## ZnO/Mg0.25Zn0.75O on ZnO(0001)
HSE06 with spin–orbit coupling results
remark: this method failed a lab check: barrier for holes
Ev(ZnO) - Ev(Mg₀.₂₅Zn₀.₇₅O): 0.230 eV

## Al0.875Ga0.125N/Al0.75Ga0.25N on AlN(10−10)
HSE06 with spin–orbit coupling results
remark: this method failed a lab check: barrier for holes
Ev(Al₀.₈₇₅Ga₀.₁₂₅N) - Ev(Al₀.₇₅Ga₀.₂₅N): -0.122 eV

## La₀.₅Bi₀.₅Sc₀.₇₅Y₀.₂₅O₃/PbSn₀.₇₅Hf₀.₂₅O₃, pseudomorphic on La₀.₅Bi₀.₅Sc₀.₇₅Y₀.₂₅O₃(001)
a dielectric-dependent hybrid with spin–orbit coupling results
Ev(La₀.₅Bi₀.₅Sc₀.₇₅Y₀.₂₅O₃) - Ev(PbHf₀.₂₅Sn₀.₇₅O₃): 0.145 eV
theoretical bandgap of La₀.₅Bi₀.₅Sc₀.₇₅Y₀.₂₅O₃: 3.888 eV
theoretical bandgap of PbSn0.75Hf0.25O3: 3.729 eV

## MgSe0.9375S0.0625/Ga0.4375In0.5625As, pseudomorphic on Ga0.4375In0.5625As(110)
HSE06 with spin–orbit coupling results
Ev(MgS₀.₀₆₂₅Se₀.₉₃₇₅) - Ev(In₀.₅₆₂₅Ga₀.₄₃₇₅As): -1.910 eV
theoretical bandgap of MgSe0.9375S0.0625: 3.553 eV
theoretical bandgap of Ga0.4375In0.5625As: 0.599 eV

## Si₀.₅₉₃₇₅Ge₀.₂₈₁₂₅Sn₀.₁₂₅/Ge, pseudomorphic on Ge(001)
HSE06 with spin–orbit coupling results
Ev(Si₀.₅₉₃₇₅Ge₀.₂₈₁₂₅Sn₀.₁₂₅) - Ev(Ge): -0.295 eV
theoretical bandgap of Si₀.₅₉₃₇₅Ge₀.₂₈₁₂₅Sn₀.₁₂₅: 0.761 eV
theoretical bandgap of Ge: 0.716 eV

## β-Ga₁.₅In₀.₅O₃/β-Al₀.₂₅In₀.₂₅Ga₁.₅O₃, pseudomorphic on β-Al₀.₂₅In₀.₂₅Ga₁.₅O₃(2̄01)
a dielectric-dependent hybrid with spin–orbit coupling results
remark: this method failed a lab check: barrier for holes
Ev(β-Ga1.5In0.5O3) - Ev(β-Al0.25In0.25Ga1.5O3): 0.157 eV

## Mg₀.₀₆₂₅Cd₀.₉₃₇₅S/Al₀.₄₃₇₅In₀.₅₆₂₅As, pseudomorphic on Cd₀.₁₂₅Mg₀.₈₇₅Se(110)
HSE06 with spin–orbit coupling results
Ev(Cd₀.₉₃₇₅Mg₀.₀₆₂₅S) - Ev(In₀.₅₆₂₅Al₀.₄₃₇₅As): -1.287 eV
theoretical bandgap of Mg0.0625Cd0.9375S: 2.082 eV
theoretical bandgap of Al0.4375In0.5625As: 1.149 eV

## Ca0.5Pb0.5SnO3/Ba0.5Sr0.5TiO3 on SrTiO3(001)
a dielectric-dependent hybrid with spin–orbit coupling results
Ev(Ca₀.₅Pb₀.₅SnO₃) - Ev(Ba₀.₅Sr₀.₅TiO₃): 0.530 eV
theoretical bandgap of Ca₀.₅Pb₀.₅SnO₃: 3.514 eV
theoretical bandgap of Ba₀.₅Sr₀.₅TiO₃: 3.300 eV

## SrTiO₃/SrTi₀.₅Hf₀.₅O₃, pseudomorphic on SrTiO₃(001)
a dielectric-dependent hybrid with spin–orbit coupling results
Ev(SrTiO₃) - Ev(SrHf₀.₅Ti₀.₅O₃): 0.492 eV
theoretical bandgap of SrTiO₃: 3.447 eV
theoretical bandgap of SrTi0.5Hf0.5O3: 4.808 eV

## Ga₀.₅Al₀.₅N/Ga₀.₃₁₂₅Al₀.₆₈₇₅N, pseudomorphic on GaN(0001)
HSE06 with spin–orbit coupling results
remark: this method failed a lab check: barrier for holes
Ev(Al₀.₅Ga₀.₅N) - Ev(Al₀.₆₈₇₅Ga₀.₃₁₂₅N): 0.074 eV

## GaAs₀.₁₂₅P₀.₄₃₇₅Sb₀.₄₃₇₅/GaSb₀.₂₅P₀.₇₅, pseudomorphic on Al₀.₃₁₂₅Ga₀.₆₈₇₅As(001)
HSE06 with spin–orbit coupling results
Ev(GaAs₀.₁₂₅P₀.₄₃₇₅Sb₀.₄₃₇₅) - Ev(GaP₀.₇₅Sb₀.₂₅): 0.291 eV
theoretical bandgap of GaAs₀.₁₂₅P₀.₄₃₇₅Sb₀.₄₃₇₅: 1.287 eV
theoretical bandgap of GaSb0.25P0.75: 1.458 eV

## PbSnO₃/LaScO₃, pseudomorphic on KNbO₃(001)
a dielectric-dependent hybrid with spin–orbit coupling results
Ev(PbSnO₃) - Ev(LaScO₃): 0.380 eV
theoretical bandgap of PbSnO₃: 3.180 eV
theoretical bandgap of LaScO₃: 6.197 eV

## Sr0.5Pb0.5HfO3/SrZr0.5Hf0.5O3 on SrZr0.5Hf0.5O3(001)
a dielectric-dependent hybrid with spin–orbit coupling results
Ev(Sr₀.₅Pb₀.₅HfO₃) - Ev(SrZr₀.₅Hf₀.₅O₃): 1.216 eV
theoretical bandgap of Sr₀.₅Pb₀.₅HfO₃: 4.270 eV
theoretical bandgap of SrZr₀.₅Hf₀.₅O₃: 6.167 eV

## KTaO₃/Ag₀.₅Na₀.₅NbO₃, pseudomorphic on SrTiO₃(001)
a dielectric-dependent hybrid with spin–orbit coupling results
Ev(KTaO₃) - Ev(Na₀.₅Ag₀.₅NbO₃): -0.921 eV
theoretical bandgap of KTaO₃: 3.854 eV
theoretical bandgap of Ag0.5Na0.5NbO3: 2.487 eV

## Bi₀.₅Y₀.₅InO₃/LaScO₃, pseudomorphic on LaScO₃(001)
a dielectric-dependent hybrid with spin–orbit coupling results
Ev(Y₀.₅Bi₀.₅InO₃) - Ev(LaScO₃): 0.668 eV
theoretical bandgap of Bi0.5Y0.5InO3: 4.182 eV
theoretical bandgap of LaScO₃: 6.168 eV

## LaGa0.75Sc0.25O3/K0.5Ag0.5Nb0.75Sb0.25O3 on LaGaO3(001)
a dielectric-dependent hybrid with spin–orbit coupling results
Ev(LaGa₀.₇₅Sc₀.₂₅O₃) - Ev(K₀.₅Ag₀.₅Nb₀.₇₅Sb₀.₂₅O₃): -0.323 eV
theoretical bandgap of LaGa₀.₇₅Sc₀.₂₅O₃: 6.58 eV
theoretical bandgap of K₀.₅Ag₀.₅Nb₀.₇₅Sb₀.₂₅O₃: 2.83 eV